KInAl2Cl8 (space group R-3) by r2SCAN+rVV10 -> conduction-band effective mass parallel to the ab plane 0.73 m_e, electron effective mass along [001] 1.0 m_e
MgAgAsO₄ (space group No. 82), substitutional Li impurity at the Mg site by r2SCAN with HSE06 band edges (remark: further charges may be stable) -> unpaired electron count at charge 0 1, unpaired electron count at charge -1 0.00
cryolite-type MnNa₃F₆ by r2SCAN+U (remark: without LO-TO splitting) -> maximum zone-center phonon frequency (no LO-TO splitting) 580 cm-1
C5H8AgBrN2 (space group C2/c) by r2SCAN+rVV10 -> me* (DOS) 2.2 m_e, Nc at 300 K 8e+19 per cm³, energy separation to the next conduction band 1.09 eV, mh 10 m_e, density of states effective mass of holes 9.7 m_e, hole effective density of states (Nv) at 300 K 7.5e+20 per cm³
Ba2Bi2S5 (space group C2/m), holes by HSE06 + SOC -> highest power factor normalised by the relaxation time at 300 K with a Seebeck coefficient of magnitude no less than 100 microvolts per K 11 ×10¹⁰ W/(m K² s)
La5GeS5 (space group C2/m) by r2SCAN+rVV10 -> bare plasma frequency ωpl 2.37 eV, root-mean-square Fermi velocity 5.02 ×10⁵ m/s, product of resistivity and mean free path 44.6 ×10⁻¹⁶ Ω m², ωp,min 2.06 eV, ωp,max 2.75 eV, ρλ product along the best axis 34.6 ×10⁻¹⁶ Ω m²
FeMgRb₂H₆ (space group No. 164), at a temperature of 300 K by r2SCAN -> median vg (heat carriers, lowest-κ direction) 1.5 km/s, median lifetime of heat-carrying phonons along the direction of lowest thermal conductivity 13 ps
3R-WS₂ by HSE06 -> calculated Eg^dir 2.32 eV; vs observed: smallest direct gap 2.06 eV (3R, 77 K, A exciton transition energy, exciton binding not added)
Zn₂Pt₈Ta (space group No. 12) by r2SCAN -> volume-normalized absorption cross section of a small nanosphere in water (400–700 nm) 11 μm²/μm³, volume-normalized absorption cross section of a small nanosphere in water (700–1350 nm) 3.9 μm²/μm³
PaCs₂O₄ (space group No. 139) by r2SCAN -> 6d-projected local density of states at the Fermi level per eV per protactinium atom 0.009, 5f-projected local density of states at the Fermi level per eV per protactinium atom 0.21, 2p-projected local density of states at the Fermi level per eV per oxygen atom 0.32
OsCrSrO₆ (space group No. 149) by HSE06 -> calculated band gap 1.04 eV
Ti₂₃MgO₄₀ (space group No. 8) by r2SCAN+U -> electron mass parallel to the b-axis 42 m_e